Computed values

lanthanum ytterbium selenide (LaYbSe$_3$) (space group Cmcm)
functional: r2SCAN+rVV10
bulk over shear modulus: 2.36
longitudinal sound speed: 3.83 km/s
transverse sound speed: 1.99 km/s
mean sound speed: 2.23 km/s
Debye temperature: 222 K
minimum lattice thermal conductivity: 0.49 W/(m K)

(10$\bar{2}$)-oriented La$_3$AsO$_3$ surface (space group C2/m), outermost layer LaO$_3$, subsurface La
functional: DFT (r2SCAN)
surface energy: 0.81 J/m2